DFT results

Crystal  Symmetry  Method  Result
tetragonal CuSnP<sub>2</sub>  I-42d, tetragonal  HSE06  unit cell volume (Z = 4) 338.5 Å³
monoclinic Zr<sub>4</sub>Cu  C2/m, monoclinic  r2SCAN  volume of the unit cell 209.0 Å³; number of atoms in the cell 10